First-principles data

compound & symmetry & method & remark & result \\
\hline
U2Hf & P6/mmm, No. 191 & DFT (PBEsol) & - & volume of the conventional unit cell 58.75 Å³; number of atoms in the cell 3 \\
Rb2NaAsF6 & Fm-3m & DFT (PBEsol) & - & volume of the conventional unit cell (40 atoms) 646.9 Å³ \\
Cs3Rb2Ti8O18 & Pm, No. 6 & DFT (r2SCAN) & - & volume of the conventional unit cell 456.9 Å³; number of atoms in the cell 31 \\
Cs2RhF4Cl2 & I4/mmm, No. 139 & DFT (r2SCAN) & - & volume of the conventional unit cell (18 atoms) 417.5 Å³ \\
Rb2LiIrI6 & P-3m1, No. 164 & optB88-vdW & - & volume of the conventional unit cell (10 atoms) 382.9 Å³ \\
LaScRh & P4/nmm & PET-MAD-S 1.6 (machine-learned potential) & doubtful: it relaxed to a cell whose proportions differ from the given one's by over 8% & volume of the conventional unit cell 141.6 Å³; number of formula units Z 2 \\
FrRb2I3 & P-3m1, No. 164 & DFT (PBEsol) & - & volume of the conventional unit cell 310.5 Å³; number of formula units Z 1 \\
CsRbIn2As2O & Cm & DFT-LDA & - & volume of the conventional unit cell 376.1 Å³; number of atoms in the cell 14; volume per atom 26.86 Å³ \\